DFT results

crystal & symmetry & method & remark & formation energy [eV/atom] & lab value \\
\hline
Pt2Co3O7 & P3, trigonal & r²SCAN & - & -0.97 & - \\
ErLuO4 & Cm, monoclinic & r²SCAN & - & -3.25 & - \\
Yb2PdPtSb2 & P-4m2 & GGA-PBEsol & - & -0.94 & - \\
pyrolusite (MnO2) & - & r2SCAN+rVV10 & - & -2.08 & formation enthalpy -520 kJ/mol (pyrolusite, 298 K) \\
InKBr3 & R3, rhombohedral & HSE & - & -1.34 & - \\
Sn2TaS6 & C2/m, monoclinic & r2SCAN+D3(BJ) & - & -0.78 & - \\
Al4PdNiFe2 & R-3m, rhombohedral & r2SCAN+rVV10 & - & -0.48 & - \\
In4GeSb2S & I-42m, tetragonal & r²SCAN & - & -0.27 & - \\
Pd9AlMn2 & P-3m1, trigonal & r²SCAN & - & -0.45 & - \\
MgCsSbTe3 & Cmc21, orthorhombic & r2SCAN+rVV10 & - & -0.78 & - \\
Rh7Ta3 & C2/m, monoclinic & r²SCAN & - & -0.62 & - \\
BiLiSr & P-6m2, hexagonal & HSE & - & -0.87 & - \\
Al4YIn & P-3m1, trigonal & HSE & doubtful: it includes the strain energy of another functional's geometry & -0.24 & - \\
ReEu3O6 & P21/c, monoclinic & r²SCAN & - & -2.78 & - \\
Ca2Ni6GaC & R-3m & BLYP & doubtful: it includes the strain energy of another functional's geometry & -0.32 & - \\
B1 YS & - & r²SCAN & - & -2.26 & - \\
V4CuLi3O12 & C2, monoclinic & r²SCAN & - & -2.38 & - \\
CsLiPr2S4 & Cmcm & r2SCAN+rVV10 & - & -2.10 & - \\
SnCd2Se4 & I-42m, tetragonal & LDA & - & -0.42 & - \\
Ba2HfSe4 & P21/m & r²SCAN & - & -2.01 & - \\
Ga2Zr5C3 & R-3m, rhombohedral & r²SCAN & - & -0.88 & - \\
Ce4N2Te3 & C2/m, monoclinic & r2SCAN+rVV10 & - & -1.80 & - \\
BaCaCu2Si2 & P-3m1 & HSE & doubtful: it includes the strain energy of another functional's geometry & -0.29 & - \\
Al7Ru & Cmmm, orthorhombic & PET-OMAD-S (machine-learned potential) & - & -0.17 & - \\